First-principles data

| Compound | Space group | Case | Method | Remark | Highest optical phonon frequency at Γ [cm^-1] |
|---|---|---|---|---|---|
| MoBaF<sub>7</sub> | #11 | - | r2SCAN+U | has imaginary modes; without LO-TO splitting | 633 |
| CuCs<sub>2</sub>F<sub>6</sub> | #139 | - | r²SCAN | has imaginary modes; without LO-TO splitting | 658 |
| ScNbGe | P4/nmm | - | HSE | without LO-TO splitting | 275 |
| ordered W<sub>0.5</sub>Mo<sub>0.5</sub>Se<sub>2</sub> | #8 | at 2 GPa | HSE06+D3 | without LO-TO splitting | 361 |
| Ga<sub>2</sub>FeS<sub>4</sub> | #121 | - | r²SCAN | without LO-TO splitting | 364 |
| Ga<sub>3</sub>Pd<sub>2</sub>Sc<sub>3</sub>Si | #189 | - | PET-OMAD-S (machine-learned potential) | without LO-TO splitting | 287 |
| Ni<sub>2</sub>LaGeN | #63 | - | GGA-PBEsol | without LO-TO splitting | 573 |
| TiCa<sub>6</sub>O<sub>8</sub> | #225 | - | r²SCAN | without LO-TO splitting | 587 |
| MgLiN | #62 | - | r²SCAN | without LO-TO splitting | 628 |
| WTiO<sub>5</sub> | #2 | - | r2SCAN+U | without LO-TO splitting | 966 |
| Zn<sub>3</sub>Rh<sub>2</sub>La | #191 | +1% uniaxial strain along [1-100] | HSE | without LO-TO splitting | 236 |
| ZnCu<sub>2</sub>SiO<sub>4</sub> | #12 | - | GGA-PBEsol | without LO-TO splitting | 763 |